DFT results

Q: What does r²SCAN give for FeLa₂N₂ in No. 139?
A: The volume per atom is 17.6 Å^3/atom.